Calculated properties

At the r2SCAN, from the optical spectrum level, Bi4Sc2In6Ga4O21 (Cm) (wavelength: 633, thickness: 10) shows a conduction-electron plasma energy of 3.96 eV.
According to r2SCAN, from the optical spectrum, Bi₂Pb₂In₂Te (R3̄m) has a conduction-electron plasma energy of 4.07 eV.
At the r2SCAN+rVV10, from the optical spectrum level, Bi₂Ca₃O (Cmcm) shows a conduction-electron plasma energy of 4.99 eV.
According to r2SCAN+D4, from the optical spectrum, W₅Ti (Cmmm) has a conduction-electron plasma energy of 6.34 eV.